Computed values

monoclinic Ag2CdSnSeS3(1 0 1) slab (Pc, No. 7)
functional: r2SCAN
γ_surf: 0.35 J/m^2